{"formula": "La₂AgBiS₅", "sg": "Pnma, orthorhombic", "xc": "r²SCAN shifted to the HSE06 gap", "static refractive index n(0)": 2.90, "optical permittivity ε_opt": 8.38, "refractive index at 589 nm": 3.26, "zero-frequency electronic birefringence Δn(0)": 0.079, "Δn at 589 nm": 0.163, "direct absorption onset at α = 1 μm⁻¹ [eV]": 2.26}
{"formula": "Nb₂SiS₁₀", "sg": "P2₁2₁2, orthorhombic", "xc": "r²SCAN+rVV10 shifted to the HSE06 gap", "static refractive index n(0)": 2.67, "optical permittivity ε_opt": 7.12, "refractive index at 589 nm": 2.59, "zero-frequency electronic birefringence Δn(0)": 0.459, "Δn at 589 nm": 0.351, "direct absorption onset at α = 1 μm⁻¹ [eV]": 1.18}
{"formula": "K4Y3BiO8", "sg": "R-3m", "xc": "r²SCAN shifted to the HSE06 gap + SOC", "static refractive index n(0)": 1.95, "optical permittivity ε_opt": 3.79, "refractive index at 589 nm": 2.01, "zero-frequency electronic birefringence Δn(0)": 0.107, "Δn at 589 nm": 0.115, "V-number": 21}
{"formula": "KBe₄SbO₇", "sg": "P6₃mc, hexagonal", "xc": "r²SCAN shifted to the HSE06 gap", "static refractive index n(0)": 1.76, "optical permittivity ε_opt": 3.11, "refractive index at 589 nm": 1.78, "zero-frequency electronic birefringence Δn(0)": 0.000, "Δn at 589 nm": 0.000, "V-number": 68}